Co8CN3 in C2/m, #12 by OFR2 => density of states N(E) averaged over approximately E_F ± 0.4 eV 0.914 states/eV per atom
PbCs2ClI4Br in I4mm, #107 by PBEsol => density of states N(E) averaged over approximately E_F ± 0.4 eV 0.396 states/eV per atom, frequency of the highest optical mode at Γ in the computed cell 203.3 cm^-1
Bi3Sn2Ag in Cc, #9 by optB88-vdW => density of states N(E) averaged over approximately E_F ± 0.4 eV 0.238 states/eV per atom
CuPt6Sb in Fm-3m, #225, Bi_Sb, 1-in-4 replacement by HSE06 => density of states N(E) averaged over approximately E_F ± 0.4 eV 0.494 states/eV per atom
MoTa2Ti in P4/mmm, #123 by rMS-RPBEl => density of states N(E) averaged over approximately E_F ± 0.4 eV 1.268 states/eV per atom
Sn2In4Au3 in P-3m1, #164, Al_Sn, 1-in-8 replacement by r2SCAN => density of states N(E) averaged over approximately E_F ± 0.4 eV 0.319 states/eV per atom
Nb9Te16Se2 in Cm, #8, far configuration by SCAN+rVV10 => density of states N(E) averaged over approximately E_F ± 0.4 eV 0.424 states/eV per atom
GaAuCuLaGe in Imm2, #44, 3:3 superlattice by BLYP => density of states N(E) averaged over approximately E_F ± 0.4 eV 0.430 states/eV per atom
TiMoHfN3 in P-3m1, #164 by MS-PBEl => density of states N(E) averaged over approximately E_F ± 0.4 eV 0.470 states/eV per atom
Ge4SnSi2C in Pm, #6 by r2SCAN+SOC => density of states N(E) averaged over approximately E_F ± 0.4 eV 0.180 states/eV per atom, mixing energy relative to Ge4Si3C and Ge4Sn3C in the Pm structure 90.41 meV atom⁻¹
Mo3NbSe6Te2 in P3m1, #156, 6 GPa by LDA => density of states N(E) averaged over approximately E_F ± 0.4 eV 0.299 states/eV per atom
Pd20AgAu3 in I4/mmm, +1.6% uniaxial strain along [110] by PBEsol => density of states N(E) averaged over approximately E_F ± 0.4 eV 1.456 states/eV per atom, energy relative to the unstrained structure 0.931 meV atom⁻¹, axial stress under uniaxial loading (tensile positive) 1.259 GPa
Nb2FeBa3O9 in P-3m1, #164 by PBEsol => density of states N(E) averaged over approximately E_F ± 0.4 eV 0.179 states/eV per atom, spin polarisation near the Fermi level -98.94 %, largest atomic spin magnetic moment 3.588 μ_B
Mn3Nb2V in I4/mmm, #139 by PBEsol => density of states N(E) averaged over approximately E_F ± 0.4 eV 0.545 states/eV per atom
Sc2Co3Ir3B4 in P6/mmm, 1 + 1 superlattice by PBEsol => density of states N(E) averaged over approximately E_F ± 0.4 eV 0.575 states/eV per atom, spin polarisation near the Fermi level 3.05 %, largest atomic spin magnetic moment 0.212 μ_B
ZnNi4 in R-3m, #166, neutral V_Ni (next to 12 Ni), 35-site supercell by r2SCAN => density of states N(E) averaged over approximately E_F ± 0.4 eV 0.981 states/eV per atom, spin polarisation near the Fermi level -61.58 %, total magnetization of the cell 16.47 μ_B, largest atomic spin magnetic moment 0.805 μ_B
GaCoRuTa in F-43m, #216, neutral Ta_Ga, 32-site supercell by r2SCAN => density of states N(E) averaged over approximately E_F ± 0.4 eV 0.340 states/eV per atom, spin polarisation near the Fermi level 94.98 %, total magnetization of the cell 10 μ_B, largest atomic spin magnetic moment 1.354 μ_B
Mo3Cr3Ge2 in R32, #155, 1:1 superlattice by HSE06 => density of states N(E) averaged over approximately E_F ± 0.4 eV 0.464 states/eV per atom
CuCd2Mg in Fmmm, #69 by vdW-DF => density of states N(E) averaged over approximately E_F ± 0.4 eV 0.282 states/eV per atom
Cu2Ni3Co3Nb4 in Pm, #6, ε_biax = +1.6% in the (001) plane by PBEsol => density of states N(E) averaged over approximately E_F ± 0.4 eV 1.274 states/eV per atom, energy relative to the unstrained structure 8.100 meV atom⁻¹, average of the two in-plane principal stresses (tension taken as positive) 6.324 GPa
Cu3AsS4 in P-43m, #215, substitutional vanadium impurity at the copper site, 1-in-12 replacement by r2SCAN+SOC => density of states N(E) averaged over approximately E_F ± 0.4 eV 0.315 states/eV per atom
MoTi4S5Se5 in P3m1, #156 by MN15-L => density of states N(E) averaged over approximately E_F ± 0.4 eV 0.306 states/eV per atom
Cu8PdSc3 in P3m1, #156, neutral Pd_Cu (site 3 of 4), 36-site supercell by PBEsol => density of states N(E) averaged over approximately E_F ± 0.4 eV 0.600 states/eV per atom
TaTi2Ge in P4/mmm, #123, In_Ge, 1-in-8 replacement by r2SCAN => density of states N(E) averaged over approximately E_F ± 0.4 eV 0.812 states/eV per atom